With r2SCAN, we obtain for YbMnSb₂ in P4/nmm a plasma frequency ωp of 1.72 eV, an rms band velocity at the Fermi level of 2.84 ×10⁵ m/s, a ρ0λ product of 68.0 ×10⁻¹⁶ Ω m², a minimum plasma frequency of 0.29 eV, a largest intraband plasma frequency of 2.10 eV and a best-axis ρλ of 47.0 ×10⁻¹⁶ Ω m². With r2SCAN, we obtain for Y4Cu5As8 in Amm2 a plasma frequency ωp of 3.98 eV, an rms band velocity at the Fermi level of 9.09 ×10⁵ m/s, a ρ0λ product of 32.3 ×10⁻¹⁶ Ω m², a minimum plasma frequency of 0.86 eV, a largest intraband plasma frequency of 4.92 eV and a best-axis ρλ of 21.5 ×10⁻¹⁶ Ω m². With r2SCAN, we obtain for CaGa₆ in P4/mmm a plasma frequency ωp of 5.36 eV, an rms band velocity at the Fermi level of 9.23 ×10⁵ m/s, a ρ0λ product of 16.5 ×10⁻¹⁶ Ω m², a minimum plasma frequency of 3.04 eV, a largest intraband plasma frequency of 6.21 eV and a best-axis ρλ of 12.6 ×10⁻¹⁶ Ω m². With r2SCAN, we obtain for CoPaON in P4/mmm a plasma frequency ωp of 3.08 eV, an rms band velocity at the Fermi level of 2.94 ×10⁵ m/s, a ρ0λ product of 16.0 ×10⁻¹⁶ Ω m², a minimum plasma frequency of 2.44 eV, a largest intraband plasma frequency of 3.36 eV and a best-axis ρλ of 13.7 ×10⁻¹⁶ Ω m².